| Formula | System | Method | Remark | Result |
|---|---|---|---|---|
| Al/Ge junction, Al(001) on Ge(001), with substitutional B on the Ge site at the interface | 2D concentration of 1.55×10¹⁴ atoms per cm² | r2SCAN | the Fermi level reaches a band edge; an idealized interface; this method failed its lab check | electron Schottky barrier height 0.36 eV; p-type Schottky barrier height -0.01 eV |
| ErAs/InAs (001) interface | - | r2SCAN with HSE06 band edges | this method failed a lab check: a barrier's change between two contacts on one III–V crystal; this method failed a lab check: a barrier's change between two nitrides or other such compounds on Si or Ge; 4f levels left out | n-type Schottky barrier height -0.12 eV; p-type Schottky barrier height 0.37 eV |
| NbGa₃ (001) (I4/mmm)/NaMgF₃ (010) (Pnma) Schottky contact | - | r2SCAN+rVV10 with HSE06 band edges | this method failed a lab check: a barrier's change between two metals on one substrate | n-type Schottky barrier height 2.95 eV; p-type Schottky barrier height 6.66 eV |
| Nb₃Sb/SiGe (001) interface | - | r2SCAN with HSE06 band edges | this method failed its lab check | n-type Schottky barrier height 0.57 eV; p-type Schottky barrier height 0.46 eV |
| MoIr₃/AlGaAs₂ (001) interface | - | r2SCAN with HSE06 band edges | this method failed its lab check | n-type Schottky barrier height 1.04 eV; p-type Schottky barrier height 0.70 eV |
| O as an interstitial at the interface of WSi2(110) on Si(111) | 1.95×10¹⁴ per cm² | HSE06 | another sort of site lies lower; an idealized interface; the same calculation in r2SCAN failed its lab check | electron Schottky barrier height 0.18 eV; p-type Schottky barrier height 0.98 eV |
| CuAl₂ (101) (I4/mcm)/MgO (100) (Fm3̄m) Schottky contact | - | r2SCAN+rVV10 with HSE06 band edges | this method failed a lab check: a barrier's change between two metals on one substrate | n-type Schottky barrier height 2.65 eV; p-type Schottky barrier height 4.05 eV |
| Fm-3m Au(111) on P-3m1 La2O3(0001) | - | r2SCAN+rVV10 with HSE06 band edges | this method failed a lab check: a barrier's change between two metals on one substrate | n-type Schottky barrier height 2.95 eV; p-type Schottky barrier height 2.32 eV |
| Pm-3m LaPd3(111) on Fm-3m CaF2(111) | - | r2SCAN+rVV10 with HSE06 band edges | this method failed a lab check: a barrier's change between two metals on one substrate | n-type Schottky barrier height 2.93 eV; p-type Schottky barrier height 6.56 eV |
| NbB2 on In2AsP(001) | - | r2SCAN with HSE06 band edges | this method failed a lab check: a barrier's change between two contacts on one III–V crystal; this method failed a lab check: a barrier's change between two nitrides or other such compounds on Si or Ge | n-type Schottky barrier height -0.105 eV; p-type Schottky barrier height 0.855 eV |
| VN (100)/1L phosphorene | - | r2SCAN+rVV10 with HSE06 band edges | this method failed a lab check: a barrier's change between two contacts, against spectra | n-type Schottky barrier height 0.254 eV; p-type Schottky barrier height 1.263 eV |
| MoO₂ (101̄) (P2₁/c)/InBO₃ (101̄1) (R3̄c) Schottky contact | - | r2SCAN+rVV10 with HSE06 band edges | this method failed a lab check: a barrier's change between two metals on one substrate | n-type Schottky barrier height 1.36 eV; p-type Schottky barrier height 3.40 eV |
| Ga_Ge or Ga_Si substitutional defect at the PtSi(110)/Si₀.₅Ge₀.₅(111) interface | 2D concentration of 1.25×10¹⁴ atoms per cm² | HSE06 | the Fermi level reaches a band edge; an idealized interface; the same calculation in r2SCAN failed its lab check | electron Schottky barrier height 0.97 eV; p-type Schottky barrier height -0.05 eV |
| ScPt₃ (100) (Pm3̄m)/CoAl₂O₄ (100) (Fd3̄m) Schottky contact | - | r2SCAN+rVV10 with HSE06 band edges | this method failed a lab check: a barrier's change between two metals on one substrate | n-type Schottky barrier height 3.05 eV; p-type Schottky barrier height 2.04 eV |
| Be/AlAs (001) interface | - | r2SCAN with HSE06 band edges | this method failed a lab check: a barrier's change between two contacts on one III–V crystal; this method failed a lab check: a barrier's change between two nitrides or other such compounds on Si or Ge | n-type Schottky barrier height 0.70 eV; p-type Schottky barrier height 1.29 eV |
| NbN (100) (Fm3̄m)/Ag₃PO₄ (100) (P4̄3n) Schottky contact | - | r2SCAN+rVV10 with HSE06 band edges | this method failed a lab check: a barrier's change between two metals on one substrate | n-type Schottky barrier height 0.47 eV; p-type Schottky barrier height 1.30 eV |